First-principles data

crystal & space group & theory & result \\
\hline
Cu2RuY8 & C2/m, no. 12 & r2SCAN & elastic modulus c44 30.9 GPa; elastic modulus c55 15.0 GPa; elastic modulus c66 32.4 GPa; elastic modulus c15 -2.0 GPa; elastic modulus c25 1.9 GPa; elastic modulus c35 -7.3 GPa \\
ZnRh2La3 & P4/mmm, no. 123 & r2SCAN & elastic modulus c11 122 GPa; elastic modulus c12 59.9 GPa; elastic modulus c13 48.4 GPa; elastic modulus c33 91.5 GPa; elastic modulus c44 2.7 GPa; elastic modulus c66 16.7 GPa \\
MnNiDy2O6 & P21/c, no. 14 & r2SCAN+U & elastic modulus c46 0.9 GPa \\
Cd3Mg2TeS4 & I-4m2, no. 119 & r2SCAN+rVV10 & elastic modulus c11 87.9 GPa; elastic modulus c12 37.3 GPa; elastic modulus c13 50.5 GPa; elastic modulus c33 61.3 GPa; elastic modulus c44 22.3 GPa; elastic modulus c66 11.8 GPa \\
CuC10N2H8Cl4 & P-1, no. 2 & r2SCAN+rVV10 & elastic modulus c24 1.4 GPa; elastic modulus c25 -3.3 GPa; elastic modulus c26 -0.6 GPa; elastic modulus c34 6.2 GPa; elastic modulus c35 -3.1 GPa; elastic modulus c36 -1.5 GPa \\
orthorhombic CuBa2Tl2O6 & Cmce, no. 64 & r2SCAN & elastic modulus c44 40.5 GPa; elastic modulus c55 42.5 GPa; elastic modulus c66 39.2 GPa \\
GaLi2 & Cmcm, no. 63 & r2SCAN & elastic modulus c11 84.5 GPa; elastic modulus c12 17.2 GPa; elastic modulus c13 -12.1 GPa; elastic modulus c22 57.0 GPa; elastic modulus c23 23.0 GPa; elastic modulus c33 126 GPa \\
Nb2SnC MAX phase & P63/mmc & r2SCAN & elastic modulus c11 262 GPa; elastic modulus c12 104 GPa; elastic modulus c13 136 GPa; elastic modulus c33 267 GPa; elastic modulus c44 105 GPa \\
C18H32N8O2 & P-1, no. 2 & r2SCAN+rVV10 & elastic modulus c45 -0.9 GPa; elastic modulus c46 0.4 GPa; elastic modulus c56 -0.4 GPa \\
Ti2Ni3 & Cmcm & r2SCAN & elastic modulus c44 27.1 GPa; elastic modulus c55 65.0 GPa; elastic modulus c66 52.1 GPa \\
CaGeN2 & Pna21 & r2SCAN & elastic modulus c44 95.3 GPa; elastic modulus c55 38.2 GPa; elastic modulus c66 98.3 GPa \\
Cu6HfY & Pmm2, no. 25 & r2SCAN & elastic modulus c11 182 GPa; elastic modulus c12 97.0 GPa; elastic modulus c13 113 GPa; elastic modulus c22 137 GPa; elastic modulus c23 78.3 GPa; elastic modulus c33 147 GPa \\
C20H20I2N8 & P-1, no. 2 & r2SCAN+rVV10 & elastic modulus c44 11.5 GPa; elastic modulus c55 21.0 GPa; elastic modulus c66 8.9 GPa; elastic modulus c14 -10.0 GPa; elastic modulus c15 16.6 GPa; elastic modulus c16 -7.1 GPa \\
CuNaKP2O7 & P21/c, no. 14 & r2SCAN & elastic modulus c44 16.9 GPa; elastic modulus c55 20.7 GPa; elastic modulus c66 26.4 GPa; elastic modulus c15 5.2 GPa; elastic modulus c25 -0.9 GPa; elastic modulus c35 -7.1 GPa \\
CaPdCu2Si & Imm2 & r2SCAN & elastic modulus c11 122 GPa; elastic modulus c12 64.9 GPa; elastic modulus c13 98.8 GPa; elastic modulus c22 129 GPa; elastic modulus c23 91.6 GPa; elastic modulus c33 145 GPa \\
CoYP & I41md, no. 109 & r2SCAN & elastic modulus c11 195 GPa; elastic modulus c12 75.7 GPa; elastic modulus c13 95.3 GPa; elastic modulus c33 227 GPa; elastic modulus c44 62.4 GPa; elastic modulus c66 68.2 GPa \\
Ni5Rh2Pt5 & C2/m & r2SCAN & elastic modulus c46 -1.8 GPa \\
CsMo6Te7 & R-3 & r2SCAN+rVV10 & elastic modulus c15 -4.4 GPa \\
AlGaCuIr & Cmme, no. 67 & r2SCAN & elastic modulus c44 91.2 GPa; elastic modulus c55 65.9 GPa; elastic modulus c66 107 GPa \\
AcOBr & P4/nmm, no. 129 & r2SCAN & elastic modulus c11 121 GPa; elastic modulus c12 43.2 GPa; elastic modulus c13 40.3 GPa; elastic modulus c33 51.8 GPa; elastic modulus c44 31.0 GPa; elastic modulus c66 52.2 GPa \\
Bi2NiY6 & P-62m, no. 189 & r2SCAN+rVV10 & elastic modulus c11 109 GPa; elastic modulus c12 40.6 GPa; elastic modulus c13 41.2 GPa; elastic modulus c33 97.0 GPa; elastic modulus c44 45.3 GPa \\
ZnNi3Y2Si4 & P-4m2, no. 115 & r2SCAN & elastic modulus c11 247 GPa; elastic modulus c12 56.7 GPa; elastic modulus c13 105 GPa; elastic modulus c33 214 GPa; elastic modulus c44 90.0 GPa; elastic modulus c66 63.5 GPa \\
Cr2CAs & R-3m, no. 166 & r2SCAN & elastic modulus c11 280 GPa; elastic modulus c12 127 GPa; elastic modulus c13 107 GPa; elastic modulus c33 267 GPa; elastic modulus c44 113 GPa; elastic modulus c14 15.0 GPa \\
Ga2Zn2Ni3 & R-3m, no. 166 & r2SCAN & elastic modulus c11 260 GPa; elastic modulus c12 120 GPa; elastic modulus c13 81.7 GPa; elastic modulus c33 219 GPa; elastic modulus c44 57.5 GPa; elastic modulus c14 -1.0 GPa \\
C14H12ClCoN11 & P21, no. 4 & r2SCAN+rVV10 & elastic modulus c44 8.4 GPa; elastic modulus c55 18.2 GPa; elastic modulus c66 4.9 GPa; elastic modulus c15 -19.8 GPa; elastic modulus c25 2.6 GPa; elastic modulus c35 -9.3 GPa \\
Zn8Y3 & Immm, no. 71 & r2SCAN & elastic modulus c44 40.9 GPa; elastic modulus c55 55.8 GPa; elastic modulus c66 48.9 GPa \\
Cu2CoMn3P6O24 & P1, no. 1 & r2SCAN+U & elastic modulus c11 211 GPa; elastic modulus c12 124 GPa; elastic modulus c13 92.6 GPa; elastic modulus c22 204 GPa; elastic modulus c23 103 GPa; elastic modulus c33 209 GPa \\
Ho2O3 & C2/m & r2SCAN & elastic modulus c46 8.2 GPa \\
Y5ON4 & Immm, no. 71 & r2SCAN & elastic modulus c44 119 GPa; elastic modulus c55 125 GPa; elastic modulus c66 122 GPa \\
NaBO4H4 & P212121, no. 19 & r2SCAN & elastic modulus c44 25.1 GPa; elastic modulus c55 18.6 GPa; elastic modulus c66 13.6 GPa \\
Tb5Ni2In4 & Pbam & r2SCAN & elastic modulus c44 44.8 GPa; elastic modulus c55 52.8 GPa; elastic modulus c66 42.1 GPa \\
YbCl2 & Pbca, no. 61 & r2SCAN & elastic modulus c11 67.2 GPa; elastic modulus c12 19.5 GPa; elastic modulus c13 24.7 GPa; elastic modulus c22 51.6 GPa; elastic modulus c23 29.6 GPa; elastic modulus c33 77.6 GPa \\